First-principles data

formula	symmetry	theory	result
BCBF	Cm	HSE	high-frequency dielectric constant 2.71; refractive index (RI) 1.65; birefringence magnitude 0.047; reflectivity below the band gap 0.060; clamped-ion polarisability 8.88 Å³ per formula unit
zirconium pyroarsenate	P2₁/c	r²SCAN	average atomic basin volume of zirconium from Bader analysis 10.1 Å^3; average atomic basin volume of arsenic from Bader analysis 7.8 Å^3; average atomic basin volume of oxygen from Bader analysis 17.6 Å^3
ZnIn2Cl4	C2/m	rVV10	directionally averaged hole effective mass (harmonic mean) 1.058 m_e; VRH shear modulus G 8.02 GPa; Hill-averaged Young's modulus 21.11 GPa; Hill-averaged Poisson ratio 0.316
CaMg₂Ga₂Sn₂	Immm	r²SCAN	bulk elastic modulus 50 GPa